Calculated properties

According to r²SCAN, tetragonal Al₂GeTe in I4̄2d, #122 has an E_f of -0.3 eV atom⁻¹.

Experiment gives Cu2Se (α) a formation enthalpy of -59.3 kJ/mol, or -0.20487 eV/atom (298 K). At the r2SCAN+rVV10 level, tetragonal Cu₂Se in P4₃2₁2, #96 shows an E_f of -0.1 eV atom⁻¹.

At the r2SCAN+rVV10 level, cubic Ge₃La₄ in I4̄3d, #220 shows an E_f of -1.0 eV atom⁻¹.

According to r²SCAN, tetragonal B₂CNi₂Sr in I4/mmm, #139 has an E_f of -0.3 eV atom⁻¹.

At the r²SCAN level, tetragonal InMg in I4₁/amd, #141 shows an E_f of -0.1 eV atom⁻¹.

According to r²SCAN, orthorhombic FeNi₁₄Pd in Amm2, #38 has an E_f of 0.0 eV atom⁻¹.

According to r²SCAN, cubic Cu₄HfIr in F4̄3m, #216 has an E_f of -0.3 eV atom⁻¹.

At the r²SCAN level, trigonal Hf₃IrRh₂ in P3̄m1, #164 shows an E_f of -0.9 eV atom⁻¹.